Simulation summary

At the r2SCAN meta-GGA level, CLaNRh (P4/nmm, no. 129) shows a states at the Fermi level of 0.30 per eV per atom.
At the r2SCAN meta-GGA level, CuLiPu₂S₅ (Cmc2₁, no. 36) shows a states at the Fermi level of 0.63 per eV per atom.